DFT results

At the r2SCAN level, rhombohedral GeSi8C (R3m, #160) (uniaxial strain ∥ [11-20]: -3%) shows an average transverse strain of 0.683 %. At the HSE06 level, geikielite (MgTiO3) (R-3) (-3% uniaxial strain along [0001]) shows an average transverse strain of 0.546 %.